Calculations on the point defect Al(Pb) in CdPbI4 in R-3m, no. 166 (1 in 4) with PBE+D3(BJ) yield a substitution energy E_sub of 1.12 eV. With DFT (LDA), we obtain for rock-salt SrTe in Fm-3m a V/N of 34.8 Å3/atom. Calculations on IrSeBr in C2/m with r²SCAN+D4 yield an enthalpy of formation of -0.34 eV/atom. Calculations on ZrRb2Br2Cl4 in I4/m, no. 87 with r²SCAN+rVV10 yield a static εr of 6.5.